formula & symmetry & case & method & conduction-band effective mass [m₀] \\
\hline
Au4CdHgBr8 & Amm2 & - & MN15-L & 0.52 \\
Fr2TaBr6 & Fm-3m & - & r²SCAN+rVV10 & 3.70 \\
Mg4Nb2O9 & P63/m & - & r²SCAN+D3(BJ) & 1.18 \\
RaAl2Br6 & R3 & - & r²SCAN+D3(BJ) & 1.85 \\
MgMn4Ta4Nb4O24 & P2 & - & r²SCAN+U & 17.00 \\
RbSb(SO4)F2 & Pna21 & - & DFT-r2SCAN & 3.40 \\
BN & Fmm2 & +3% shear strain between [100] and [010] & rev-vdW-DF2 & 0.47 \\
ordered Mg0.75Hg0.25Te0.25Se0.75 & Ima2 & - & DFT-r2SCAN & 0.16 \\
TlAlCr2O8 & C2/m & - & DFT-r2SCAN & 3.40 \\
GaScO3 & R3m & - & DFT-PBEsol & 0.28 \\
HgRuF6 & P-1 & - & DFT-r2SCAN & 2.50 \\
Rb2Pd3US6 & Fmmm & - & DFT-r2SCAN & 1.50 \\
C2H10N2OSe3W & P21/c & - & r²SCAN+D3(BJ) & 2.58 \\
PtTeBr2 & P-1 & - & r²SCAN+rVV10 & 0.44 \\
Nb2Re2S7Te & Pm & - & r²SCAN+rVV10 & 1.28 \\
LaCuMgS3 & P21/m & - & DFT-r2SCAN & 0.59 \\